## wurtzite-derived Zn2SbN3
DFT (PBEsol) results
conventional cell volume (Z = 4): 309.1 Å³
volume per atom: 12.88 Å³

## GaPdCaSr (Amm2)
DFT (PBEsol) results
conventional cell volume (8 atoms): 213.3 Å³

## Ta15PbBaO32 (R3)
r2SCAN meta-GGA results
conventional cell volume (hexagonal axes, Z = 3): 1874 Å³
volume per atom: 12.75 Å³

## orthorhombic Cu2ZnSiS4
r2SCAN meta-GGA results
conventional cell volume (Z = 2): 286.7 Å³

## AlGaAs2 (P3m1)
GFN1-xTB (tight binding) results
conventional cell volume (4 atoms): 91.22 Å³

## NaK5Se3 (P-62m)
r2SCAN meta-GGA results
conventional cell volume (Z = 1): 327.5 Å³

## Sn2IF3 (Cmcm)
r2SCAN+rVV10 results
conventional cell volume: 528.2 Å³
number of atoms in the cell: 24

## Sc2O2S (P-3m1)
N12 results
conventional cell volume: 65.31 Å³
number of formula units Z: 1
volume per atom: 13.06 Å³

## CaI2 (P-3m1)
r2SCAN+D4 results
conventional cell volume: 123.2 Å³
number of atoms in the cell: 3
volume per atom: 41.06 Å³

## MnMgAg2O4 (P2/m)
r2SCAN+U results
conventional cell volume (Z = 1): 94.80 Å³

## Mg3Al4Ir(HPO4)4(PO4)4·8H2O (P1)
r2SCAN meta-GGA results
conventional cell volume: 765.3 Å³
number of formula units Z: 1

## AlInScN3 (C2/c)
DFT (PBE) results
conventional cell volume: 266.5 Å³
number of atoms in the cell: 24

## InSbTe2Se (P2_1/m)
HSE06+D3(BJ) results
conventional cell volume: 310.2 Å³
number of atoms in the cell: 10
volume per atom: 31.02 Å³

## Nb6TaZn (I4/mmm)
PET-OMat-S (machine-learned potential) results
conventional cell volume: 287.2 Å³
number of formula units Z: 2

## CdLiNaI4 (P2/m)
r2SCAN meta-GGA results
conventional cell volume: 239.8 Å³
number of atoms in the cell: 7

## Pt2O2SeS (Pm)
vdW-DF-cx results
conventional cell volume: 86.51 Å³
number of atoms in the cell: 6
volume per atom: 14.42 Å³